* SiGe3O8 in C2: MACE-MPA-0 (machine-learned potential) cell volume 382.3 Å³, number of formula units Z 2
* Pt2AgCuAl6 in P3m1, #156: r²SCAN unit cell volume 159.6 Å³, number of atoms in the cell 10
* CaI2 in R-3m, #166: vdW-DF3-opt1 unit-cell volume (hexagonal axes, 18 atoms) 702.7 Å³
* Mg3SnP2Se2 in Pmc2_1, #26: r2SCAN+rVV10 volume of the unit cell (Z = 4) 811.2 Å³